DFT results

GaCuLa [P-6m2, no. 187]; r2SCAN; plasma frequency 2.98 eV; rms Fermi velocity 4.00 ×10⁵ m/s; resistivity times mean free path 26.2 ×10⁻¹⁶ Ω m²; lowest plasma frequency 2.97 eV; highest plasma frequency 3.00 eV; resistivity times mean free path along best axis 21.8 ×10⁻¹⁶ Ω m²
SnAlV4 [Cmmm, no. 65]; r2SCAN; plasma frequency 2.09 eV; rms Fermi velocity 1.72 ×10⁵ m/s; resistivity times mean free path 20.8 ×10⁻¹⁶ Ω m²; lowest plasma frequency 0.69 eV; highest plasma frequency 2.60 eV; resistivity times mean free path along best axis 14.1 ×10⁻¹⁶ Ω m²
Ga2PdLu [Cmcm, no. 63]; r2SCAN; plasma frequency 4.73 eV; rms Fermi velocity 6.69 ×10⁵ m/s; resistivity times mean free path 15.4 ×10⁻¹⁶ Ω m²; lowest plasma frequency 4.54 eV; highest plasma frequency 4.98 eV; resistivity times mean free path along best axis 13.2 ×10⁻¹⁶ Ω m²
Ir4MgY2Ge3 [P-4m2, no. 115]; r2SCAN; plasma frequency 3.95 eV; rms Fermi velocity 4.74 ×10⁵ m/s; resistivity times mean free path 15.7 ×10⁻¹⁶ Ω m²; lowest plasma frequency 3.49 eV; highest plasma frequency 4.17 eV; resistivity times mean free path along best axis 14.2 ×10⁻¹⁶ Ω m²